Q: What does r2SCAN+rVV10 give for the (101) face of MgZn<sub>2</sub>Se<sub>3</sub> in No. 9?
A: The surface energy is 0.6 J/m2.

Task: estimate the r2SCAN result for the (10-10) face of ordered Cd<sub>0.125</sub>Zn<sub>0.875</sub>O in No. 156.
Answer: surface energy 1.0 J/m2

Q: What does LDA give for the (110) face of Pb<sub>2</sub>HgO<sub>2</sub>Cl<sub>2</sub> in No. 12 (3.7 Å thick film) (remark: doubtful: it includes the strain energy of another functional's geometry)?
A: The surface energy is 0.5 J/m2.

Task: estimate the r2SCAN result for the (113) face of TaMo<sub>5</sub>N<sub>9</sub> in No. 8.
Answer: surface energy 2.2 J/m2